Sn2Pb3Se2Te3 in R3m by DFT-PBEsol -> cell volume (hexagonal axes) 912.7 Å³, number of atoms in the cell 30